First-principles data

formula	space group	case	theory	Sommerfeld coefficient γ [mJ/(mol K²)]	experimental value
hexagonal GeNiY	P63/mmc	-	PBEsol+DMFT	6.120	-
rhombohedral Ni2PtSe3Te3	R3	-	PBEsol+DMFT	9.630	-
cubic Fe	Fm-3m	[001]–[110] shear strain: +2.4%	PBEsol+DMFT	7.231	unstrained Fe (phase not stated): Sommerfeld coefficient 5 mJ/(mol K²) (1 to 20 K)
tetragonal Ga5HfTi2	I4mm	same cell size and shape as Sc2HfGa5	PBEsol+DMFT	13.760	-